Computed values

chalcopyrite GaCuS2; PET-MAD-S 1.6 (machine-learned potential); cell volume 298.3 Å³; number of atoms in the cell 16
Ti2U [#227]; r2SCAN; cell volume 442.8 Å³; number of formula units Z 8; volume per atom 18.45 Å³
Ti2CN4 [P-3m1]; PET-MAD-S 1.6 (machine-learned potential); cell volume 73.72 Å³; number of atoms in the cell 7
infinite-layer CuSrO2; PBEsol; cell volume (Z = 1) 51.71 Å³
AuPd [I41/amd]; r2SCAN; cell volume (Z = 4) 129.5 Å³
Pb2Sn4SeTe5 [#156]; r2SCAN; cell volume 387.4 Å³; number of formula units Z 1
GaSbO4 [I41md]; r2SCAN+rVV10; cell volume 256.3 Å³; number of formula units Z 4; volume per atom 10.68 Å³
Na5H13C4P2O16 [#15]; r2SCAN; cell volume 1595 Å³; number of atoms in the cell 160
FeN [#216]; r2SCAN; cell volume (Z = 4) 87.52 Å³
CdTl4I6 [#128]; PBEsol; cell volume 778.1 Å³; number of formula units Z 2
BiSbTe3 [#11]; PBE+D3(BJ); cell volume 324.8 Å³; number of formula units Z 2; volume per atom 32.48 Å³
Ga6As5N [#157]; MACE-MPA-0+D3(BJ) (machine-learned potential); cell volume (Z = 1) 246.4 Å³; volume per atom 20.53 Å³